## CoPtCu2 (space group #12)
DFT-r2SCAN results
cell volume: 101.2 Å³
number of formula units Z: 2

## RuCoPtSi6 (space group #44)
DFT-PBE results
unit cell volume: 264.6 Å³
number of atoms in the cell: 18
volume per atom: 14.70 Å³

## In2YAlN4 (space group #121)
PET-MAD-S 1.6 (machine-learned potential) results
volume of the unit cell: 235.1 Å³
number of formula units Z: 2

## Cs4MgCdSn2 (space group C2/m)
PET-MAD-S 1.6+D3(BJ) (machine-learned potential) results
unit-cell volume (16 atoms): 733.5 Å³

## AgCu2Zn4 (space group #139)
DFT-r2SCAN results
unit cell volume (14 atoms): 195.8 Å³
volume per atom: 13.99 Å³

## TaP (space group #109)
PET-MAD-S 1.6 (machine-learned potential) results
unit-cell volume (8 atoms): 125.4 Å³

## ordered Si0.5Sn0.5 (space group #199)
DFT-PBEsol results
unit-cell volume (16 atoms): 364.7 Å³

## GaNbO4 (space group #13)
DFT-PBEsol results
cell volume (Z = 2): 127.2 Å³

## InGa3Te4 (space group P3m1)
PBE+D3 results
conventional cell volume (8 atoms): 259.2 Å³

## Hf2ZrNbN4 (space group P-6m2)
PET-MAD-S 1.6 (machine-learned potential) results
volume of the unit cell (Z = 1): 91.27 Å³

## TiCu3Al (space group #63)
DFT-r2SCAN results
volume of the conventional unit cell (Z = 4): 259.6 Å³

## InS (space group #156)
vdW-DF-cx results
unit cell volume: 119.4 Å³
number of atoms in the cell: 4

## Ga5AlN6 (space group P3m1)
DFT-r2SCAN results
cell volume: 134.6 Å³
number of formula units Z: 1

## HfNbNiSi2 (space group #12)
DFT-r2SCAN results
cell volume V: 295.8 Å³
number of formula units Z: 4

## Sc4O5 (space group #87)
DFT-r2SCAN results
unit-cell volume (Z = 2): 209.2 Å³

## Ca2Si2AsP2Cl3 (space group #8)
DFT-PBE results
cell volume V (Z = 2): 511.0 Å³